First-principles data

crystal, symmetry, functional, result
Pt2PbS2Te, P-4m2, PBE, volume of the conventional unit cell (12 atoms) 301.3 Å³
MgGaAlTe2Se2, P1, r2SCAN+rVV10, volume of the conventional unit cell (7 atoms) 199.8 Å³
Bi2TeSe2, R3m, HSE06+D3, volume of the conventional unit cell (hexagonal axes) 431.8 Å³; number of formula units Z 3; volume per atom 28.79 Å³
Sb2Te3 (diantimony tritelluride), Pnma, PET-MAD-S 1.6+D3(BJ) (machine-learned potential), volume of the conventional unit cell 670.6 Å³; number of atoms in the cell 20; volume per atom 33.53 Å³